Simulation summary

r2SCAN+U gives Co2Ca3Si4O14 (space group Cm) a theoretical E_g of the non-polar reference phase of 1.87 eV.
r2SCAN+rVV10 gives AgOF2 (space group C2) a theoretical E_g of the non-polar reference phase of 0.35 eV.
r2SCAN meta-GGA gives SrMgF4 (strontium magnesium fluoride) (space group Cmc2_1) a theoretical E_g of the non-polar reference phase of 7.36 eV.
r2SCAN+U gives Zn2MnTaO6 (space group P1) a theoretical E_g of the non-polar reference phase of 0.99 eV.